Simulation summary

r²SCAN gives Mg3BeSe4 (I-42m) (element: Mg) an electric field gradient Vzz at the Mg site of 0.93 10²¹ V/m², a ηQ(Mg) of 0.00, a quadrupole coupling of ²⁵Mg of 4.45 MHz and a frequency of ²⁵Mg's highest NQR line of 1.34 MHz.